Computed values

- Sr2UVS6 (P-1, no. 2): r2SCAN meta-GGA U-site μ_spin magnitude (incl. SOC) 1.16 Bohr magnetons, V-site μ_spin magnitude (incl. SOC) 1.62 Bohr magnetons, total m_s (with SOC) 2.93 μB per formula unit
- Sr2HgNpS5 (Cmc2_1, no. 36): r2SCAN+rVV10 Np-site μ_spin magnitude (incl. SOC) 2.76 Bohr magnetons, total m_s (with SOC) 2.87 μB per formula unit
- Mn2Fe3W(PO4)6 (R3): r2SCAN+U Mn-site μ_spin magnitude (incl. SOC) 4.32 Bohr magnetons, Fe-site μ_spin magnitude (incl. SOC) 4.01 Bohr magnetons, W-site μ_spin magnitude (incl. SOC) 0.42 Bohr magnetons, total m_s (with SOC) 4.05 μB per formula unit
- ThNp3S4 (Cmmm, no. 65): r2SCAN meta-GGA Np-site μ_spin magnitude (incl. SOC) 3.47 Bohr magnetons, total m_s (with SOC) 3.91 μB per formula unit
- Cs2NaNpF6 (Fm-3m, no. 225): r2SCAN+U Np-site μ_spin magnitude (incl. SOC) 3.30 Bohr magnetons, total m_s (with SOC) 3.88 μB per formula unit
- Cs2UF6 (P-3m1, no. 164): r2SCAN+U U-site μ_spin magnitude (incl. SOC) 1.57 Bohr magnetons, total m_s (with SOC) 1.91 μB per formula unit
- RbLaPuBr6 (P-31c): r2SCAN+U Pu-site μ_spin magnitude (incl. SOC) 5.35 Bohr magnetons, total m_s (with SOC) 5.86 μB per formula unit
- Tl2US3 (P2_1/m, no. 11): r2SCAN+rVV10 U-site μ_spin magnitude (incl. SOC) 1.71 Bohr magnetons
- RaEu2F8 (C2/m, no. 12): r2SCAN meta-GGA Eu-site μ_spin magnitude (incl. SOC) 5.87 Bohr magnetons
- Ra2La2MnW2O12 (R-3m, no. 166): r2SCAN+U Mn-site μ_spin magnitude (incl. SOC) 4.11 Bohr magnetons
- Hf5Co6Al (Immm): r2SCAN meta-GGA Hf-site μ_spin magnitude (incl. SOC) 0.18 Bohr magnetons, Co-site μ_spin magnitude (incl. SOC) 1.28 Bohr magnetons, total m_s (with SOC) 5.12 μB per formula unit
- CeAl2AmO6 (Imm2, no. 44): r2SCAN+U Ce-site μ_spin magnitude (incl. SOC) 0.89 Bohr magnetons, Am-site μ_spin magnitude (incl. SOC) 5.39 Bohr magnetons, total m_s (with SOC) 6.84 μB per formula unit
- KMnPuS3 (Cmcm): r2SCAN+rVV10 Mn-site μ_spin magnitude (incl. SOC) 3.95 Bohr magnetons, Pu-site μ_spin magnitude (incl. SOC) 4.53 Bohr magnetons
- VNi2Pt (I4/mmm, no. 139): r2SCAN meta-GGA V-site μ_spin magnitude (incl. SOC) 0.74 Bohr magnetons
- CsPuTaO6 (Imma, no. 74): r2SCAN+U Pu-site μ_spin magnitude (incl. SOC) 1.96 Bohr magnetons
- Sr2MnReN4 (Pmmn): r2SCAN meta-GGA Mn-site μ_spin magnitude (incl. SOC) 3.49 Bohr magnetons, Re-site μ_spin magnitude (incl. SOC) 0.17 Bohr magnetons
- BaPaMoO6 (P-31c): r2SCAN meta-GGA Mo-site μ_spin magnitude (incl. SOC) 0.50 Bohr magnetons, total m_s (with SOC) 0.99 μB per formula unit
- HfZrCuZn (P4mm, no. 99): r2SCAN meta-GGA Hf-site μ_spin magnitude (incl. SOC) 0.17 Bohr magnetons, Zr-site μ_spin magnitude (incl. SOC) 0.29 Bohr magnetons, total m_s (with SOC) 0.89 μB per formula unit
- CmRe2O8 (Fm-3m, no. 225): r2SCAN meta-GGA size of the spin moment μ_S per curium atom with spin-orbit interaction included 6.29 Bohr magnetons, total m_s (with SOC) 6.38 μB per formula unit
- LaCrWO6 (P-31c, no. 163): r2SCAN+U Cr-site μ_spin magnitude (incl. SOC) 2.43 Bohr magnetons, total m_s (with SOC) 3.00 μB per formula unit
- Ti2Co2Au (P4/mbm, no. 127): r2SCAN meta-GGA Co-site μ_spin magnitude (incl. SOC) 0.71 Bohr magnetons
- YHf2Co9 (R-3m): r2SCAN meta-GGA Y-site μ_spin magnitude (incl. SOC) 0.21 Bohr magnetons, Hf-site μ_spin magnitude (incl. SOC) 0.35 Bohr magnetons, total m_s (with SOC) 11.55 μB per formula unit
- EuCd2Sb2 (P-3m1, no. 164): r2SCAN+rVV10 Eu-site μ_spin magnitude (incl. SOC) 6.86 Bohr magnetons, total m_s (with SOC) 6.94 μB per formula unit
- BiMg2O4 (Fd-3m, no. 227): r2SCAN meta-GGA O-site μ_spin magnitude (incl. SOC) 0.16 Bohr magnetons